At the r2SCAN+rVV10 level, BaSn2S3 [No. 11] shows an electron effective mass along a of 0.21 m₀, an electron effective mass along the b axis of 2.5 m₀ and a me* (⊥ ab) of 9.7 m₀.
According to r2SCAN, SrLa2HfO6 [R3] has a pressure derivative of the band gap of 19.9 meV/GPa, a calculated bandgap volume deformation potential αV of -2.04 eV, a calculated logarithmic volume derivative of the minimum direct bandgap of -2.58 eV and a bulk modulus of elasticity of 102 GPa.
At the r2SCAN level, Tl2CrPu3O12 [No. 12] shows an energy above the convex hull of 188 meV per atom, a cohesive energy of 5.07 eV/atom, a crystallographic density Dx of 7.57 g/cm³ and an E_form (SOC) of -2.280 eV/atom.
At the r2SCAN level, PdSnSe [No. 198] shows a L* value of 76, a CIELAB red-green coordinate a* of 1, a CIE b* of 1 and a C* (CIELAB color) of 2.
According to r2SCAN, Cu2AlBS4 [No. 82] has an average Bader charge of Cu of 0.52 e, an average Bader charge of Al of 2.33 e, an average Bader charge of B of 1.60 e and an average Bader charge of S of -1.25 e.
According to r2SCAN+rVV10, InSb(111)A with an InSbS3(001) overlayer has a work of separation per unit area of 0.302 J m⁻², a d_min (film–substrate) of 2.75 Å and an interfacial dipole of 0.298 eV.
At the r2SCAN level, AgRu2(P2O7)2 [P-1] (at 300 K) shows a size of cubic forces relative to harmonic forces in per cent for classical thermal motion of 14 and a coherence contribution to lattice thermal conductivity in percent of 19.
At the r2SCAN level, CaMgPt [No. 189] shows a Pt 5d electron count per atom (filled states) of 9.6 and a normalized first moment of the occupied Pt 5d projected density of states about EF of -3.10 eV.
According to r2SCAN, Ta3W2Fe [No. 123] has a logarithmic volume derivative of the magnetic moment of 3.19 and a bulk modulus of elasticity of 235 GPa.
According to r2SCAN+U+rVV10, ZnMn5Cl12 [C2/m] has a NN Zn–Cl separation of 2.47 Å and a NN Mn–Cl separation of 2.54 Å.
At the r2SCAN level, InP4N7 [No. 31] (absolute temperature 600 K) shows a median mean free path of heat carriers of 3.9 nm, a median speed of heat-carrying phonons of 2.5 km s⁻¹ and a median relaxation time of heat-carrying phonons of 1.5 ps.
According to HSE06, gamma-CsPbI3 (-1.6% uniaxial deformation along [100]) has a lowest optical-branch frequency at the BZ center (negative for an imaginary mode) of 14.88 cm^-1.